{"compound": "ordered Ba0.5Sr0.5O", "space_group": "#51", "method": "rigid-ion Morse (force field)", "BaO–SrO mixing energy (P63/mmc endmembers as reference) [meV/atom]": 36.39}